[r²SCAN] PdU2S4 (Fdd2), (121) surface, ending in U over 3 S: work function = 4.27 eV
[r²SCAN] (101)-oriented La₂Ir₃Sb₄ surface (Pnma), top layer La, then La and Sb: work function = 2.67 eV
[r²SCAN] (011)-oriented Co₂CuGe₂ surface (Pmma): work function = 4.76 eV
[GGA-PBEsol] (11-20)-oriented YFeGe₂ surface (R-3m), 8.0 Å thick film (remark: not the ground state; doubtful): work function = 4.08 eV
[r²SCAN] (001)-oriented Mn₁₁Pd₂₁ surface (P4/mmm), top layer Mn₅Pd₃, then 4 Pd: work function = 4.33 eV
[r²SCAN] NiGaSn (F-43m), (110) surface, no spin: work function = 4.63 eV
[r²SCAN] Au6Cu3Ga2 (P-1), (100) surface, 13.7 Å film (remark: doubtful: the cells may differ in a second way, such as a distortion that only some of them made, so their differences needn't come from the stated change): work function = 4.68 eV
[GGA-PBEsol] ReOF₂ (C2/m), two-dimensional structure, 1-layer slab (remark: doubtful): work function = 7.00 eV